First-principles data

Fe5Co3 in Im-3m, No. 229 | r²SCAN | interband part of Im ε(ω) at a photon energy of 0.5 eV: 22 | interband part of Im ε(ω) at a photon energy of 0.75 eV: 35 | interband part of Im ε(ω) at a photon energy of 1 eV: 35 | interband part of Im ε(ω) at a photon energy of 1.25 eV: 21 | interband part of Im ε(ω) at a photon energy of 1.5 eV: 22 | interband part of Im ε(ω) at a photon energy of 2 eV: 18
BaHg4F12 in Im-3m | r²SCAN | interband part of Im ε(ω) at a photon energy of 3 eV: 0.09 | interband part of Im ε(ω) at a photon energy of 5 eV: 2.0
Au6ZnGa2 in C2/m, No. 12 | r²SCAN | interband part of Im ε(ω) at a photon energy of 0.5 eV: 100 | interband part of Im ε(ω) at a photon energy of 0.75 eV: 80 | interband part of Im ε(ω) at a photon energy of 1 eV: 55 | interband part of Im ε(ω) at a photon energy of 1.25 eV: 38 | interband part of Im ε(ω) at a photon energy of 1.5 eV: 32 | interband part of Im ε(ω) at a photon energy of 2 eV: 14
Sc5RuAl2 in Pbam, No. 55 | r²SCAN | interband part of Im ε(ω) at a photon energy of 3 eV: 14 | interband part of Im ε(ω) at a photon energy of 5 eV: 7.1
Li2ZnGa in F-43m, No. 216 | r²SCAN | interband part of Im ε(ω) at a photon energy of 0.5 eV: 40 | interband part of Im ε(ω) at a photon energy of 0.75 eV: 19 | interband part of Im ε(ω) at a photon energy of 1 eV: 6.3 | interband part of Im ε(ω) at a photon energy of 1.25 eV: 3.2 | interband part of Im ε(ω) at a photon energy of 1.5 eV: 1.9 | interband part of Im ε(ω) at a photon energy of 2 eV: 0.95
HfZrMnFe in F-43m, No. 216 | r²SCAN | interband part of Im ε(ω) at a photon energy of 0.5 eV: 37 | interband part of Im ε(ω) at a photon energy of 0.75 eV: 40 | interband part of Im ε(ω) at a photon energy of 1 eV: 21 | interband part of Im ε(ω) at a photon energy of 1.25 eV: 15 | interband part of Im ε(ω) at a photon energy of 1.5 eV: 13 | interband part of Im ε(ω) at a photon energy of 2 eV: 10
Pd2AsSe3 in C2/m | r²SCAN | interband part of Im ε(ω) at a photon energy of 0.5 eV: 70 | interband part of Im ε(ω) at a photon energy of 0.75 eV: 61 | interband part of Im ε(ω) at a photon energy of 1 eV: 51 | interband part of Im ε(ω) at a photon energy of 1.25 eV: 45 | interband part of Im ε(ω) at a photon energy of 1.5 eV: 38 | interband part of Im ε(ω) at a photon energy of 2 eV: 26
Rh7Ge in Fm-3m, No. 225 | r²SCAN | interband part of Im ε(ω) at a photon energy of 0.5 eV: 174 | interband part of Im ε(ω) at a photon energy of 0.75 eV: 91 | interband part of Im ε(ω) at a photon energy of 1 eV: 67 | interband part of Im ε(ω) at a photon energy of 1.25 eV: 50 | interband part of Im ε(ω) at a photon energy of 1.5 eV: 43 | interband part of Im ε(ω) at a photon energy of 2 eV: 28
Y4AuInO in Cmcm | r²SCAN | interband part of Im ε(ω) at a photon energy of 0.5 eV: 13 | interband part of Im ε(ω) at a photon energy of 0.75 eV: 33 | interband part of Im ε(ω) at a photon energy of 1 eV: 34 | interband part of Im ε(ω) at a photon energy of 1.25 eV: 28 | interband part of Im ε(ω) at a photon energy of 1.5 eV: 28 | interband part of Im ε(ω) at a photon energy of 2 eV: 18
Nb6MoRh in I4/mmm | r²SCAN | interband part of Im ε(ω) at a photon energy of 0.5 eV: 91 | interband part of Im ε(ω) at a photon energy of 0.75 eV: 69 | interband part of Im ε(ω) at a photon energy of 1 eV: 61 | interband part of Im ε(ω) at a photon energy of 1.25 eV: 45 | interband part of Im ε(ω) at a photon energy of 1.5 eV: 39 | interband part of Im ε(ω) at a photon energy of 2 eV: 28
Zr2Rh5In in Pbam, No. 55 | r²SCAN | interband part of Im ε(ω) at a photon energy of 3 eV: 26 | interband part of Im ε(ω) at a photon energy of 5 eV: 9.7
La3AgZn8 in R3m, No. 160 | r²SCAN | interband part of Im ε(ω) at a photon energy of 0.5 eV: 121 | interband part of Im ε(ω) at a photon energy of 0.75 eV: 82 | interband part of Im ε(ω) at a photon energy of 1 eV: 61 | interband part of Im ε(ω) at a photon energy of 1.25 eV: 40 | interband part of Im ε(ω) at a photon energy of 1.5 eV: 36 | interband part of Im ε(ω) at a photon energy of 2 eV: 23
CaPt2B in P6222 | r²SCAN | interband part of Im ε(ω) at a photon energy of 3 eV: 9.5 | interband part of Im ε(ω) at a photon energy of 5 eV: 6.6
RuGa6 in Cmcm | r²SCAN | interband part of Im ε(ω) at a photon energy of 3 eV: 30 | interband part of Im ε(ω) at a photon energy of 5 eV: 9.4
Pd12InSn3 in P4/mmm, No. 123 | r²SCAN | interband part of Im ε(ω) at a photon energy of 3 eV: 11 | interband part of Im ε(ω) at a photon energy of 5 eV: 5.3
Pt3GeBi2 in Cmcm, No. 63 | r²SCAN | interband part of Im ε(ω) at a photon energy of 3 eV: 11 | interband part of Im ε(ω) at a photon energy of 5 eV: 9.0
CdIn4Sb4S in R3m | r²SCAN+rVV10 | interband part of Im ε(ω) at a photon energy of 3 eV: 9.9 | interband part of Im ε(ω) at a photon energy of 5 eV: 9.3
ScNi4Au in F-43m, No. 216 | r²SCAN | interband part of Im ε(ω) at a photon energy of 3 eV: 10 | interband part of Im ε(ω) at a photon energy of 5 eV: 7.4
Rh2HfIn in I4/mmm, No. 139 | r²SCAN | interband part of Im ε(ω) at a photon energy of 3 eV: 14 | interband part of Im ε(ω) at a photon energy of 5 eV: 12
Mg3Cu4Ga2 in C2/m, No. 12 | r²SCAN | interband part of Im ε(ω) at a photon energy of 0.5 eV: 45 | interband part of Im ε(ω) at a photon energy of 0.75 eV: 48 | interband part of Im ε(ω) at a photon energy of 1 eV: 46 | interband part of Im ε(ω) at a photon energy of 1.25 eV: 44 | interband part of Im ε(ω) at a photon energy of 1.5 eV: 33 | interband part of Im ε(ω) at a photon energy of 2 eV: 13
Sn5As4Se in C2/m, No. 12 | r²SCAN | interband part of Im ε(ω) at a photon energy of 0.5 eV: 65 | interband part of Im ε(ω) at a photon energy of 0.75 eV: 16 | interband part of Im ε(ω) at a photon energy of 1 eV: 7.2 | interband part of Im ε(ω) at a photon energy of 1.25 eV: 6.4 | interband part of Im ε(ω) at a photon energy of 1.5 eV: 14 | interband part of Im ε(ω) at a photon energy of 2 eV: 45
SrPdCuSb2 in P4/nmm, No. 129 | r²SCAN | interband part of Im ε(ω) at a photon energy of 0.5 eV: 90 | interband part of Im ε(ω) at a photon energy of 0.75 eV: 55 | interband part of Im ε(ω) at a photon energy of 1 eV: 29 | interband part of Im ε(ω) at a photon energy of 1.25 eV: 14 | interband part of Im ε(ω) at a photon energy of 1.5 eV: 8.0 | interband part of Im ε(ω) at a photon energy of 2 eV: 6.4
Ca8As5P in I-4 | r²SCAN+rVV10 | interband part of Im ε(ω) at a photon energy of 3 eV: 10 | interband part of Im ε(ω) at a photon energy of 5 eV: 9.0
Cu7GaSi2 in I4/mmm, No. 139 | r²SCAN | interband part of Im ε(ω) at a photon energy of 3 eV: 6.6 | interband part of Im ε(ω) at a photon energy of 5 eV: 7.1
TmAu in Cmcm, No. 63 | r²SCAN | interband part of Im ε(ω) at a photon energy of 0.5 eV: 62 | interband part of Im ε(ω) at a photon energy of 0.75 eV: 51 | interband part of Im ε(ω) at a photon energy of 1 eV: 41 | interband part of Im ε(ω) at a photon energy of 1.25 eV: 37 | interband part of Im ε(ω) at a photon energy of 1.5 eV: 25 | interband part of Im ε(ω) at a photon energy of 2 eV: 15
SrCo4Si6 in I-42m, No. 121 | r²SCAN | interband part of Im ε(ω) at a photon energy of 0.5 eV: 31 | interband part of Im ε(ω) at a photon energy of 0.75 eV: 11 | interband part of Im ε(ω) at a photon energy of 1 eV: 6.2 | interband part of Im ε(ω) at a photon energy of 1.25 eV: 7.8 | interband part of Im ε(ω) at a photon energy of 1.5 eV: 10 | interband part of Im ε(ω) at a photon energy of 2 eV: 18
Sc2PdAu in P4/mmm, No. 123 | r²SCAN | interband part of Im ε(ω) at a photon energy of 0.5 eV: 30 | interband part of Im ε(ω) at a photon energy of 0.75 eV: 13 | interband part of Im ε(ω) at a photon energy of 1 eV: 9.5 | interband part of Im ε(ω) at a photon energy of 1.25 eV: 5.5 | interband part of Im ε(ω) at a photon energy of 1.5 eV: 5.0 | interband part of Im ε(ω) at a photon energy of 2 eV: 4.3
V6IrSn in Pm-3, No. 200 | r²SCAN | interband part of Im ε(ω) at a photon energy of 0.5 eV: 116 | interband part of Im ε(ω) at a photon energy of 0.75 eV: 53 | interband part of Im ε(ω) at a photon energy of 1 eV: 52 | interband part of Im ε(ω) at a photon energy of 1.25 eV: 57 | interband part of Im ε(ω) at a photon energy of 1.5 eV: 45 | interband part of Im ε(ω) at a photon energy of 2 eV: 34
ScZr2Ga6 in P6/mmm | r²SCAN | interband part of Im ε(ω) at a photon energy of 3 eV: 17 | interband part of Im ε(ω) at a photon energy of 5 eV: 13
Fe2RuGa in P4/mmm | r²SCAN | interband part of Im ε(ω) at a photon energy of 3 eV: 14 | interband part of Im ε(ω) at a photon energy of 5 eV: 7.2
TiMoC2 in R-3m | r²SCAN | interband part of Im ε(ω) at a photon energy of 0.5 eV: 48 | interband part of Im ε(ω) at a photon energy of 0.75 eV: 41 | interband part of Im ε(ω) at a photon energy of 1 eV: 48 | interband part of Im ε(ω) at a photon energy of 1.25 eV: 29 | interband part of Im ε(ω) at a photon energy of 1.5 eV: 19 | interband part of Im ε(ω) at a photon energy of 2 eV: 14
WMoCr in I4mm, No. 107 | r²SCAN | interband part of Im ε(ω) at a photon energy of 3 eV: 23 | interband part of Im ε(ω) at a photon energy of 5 eV: 20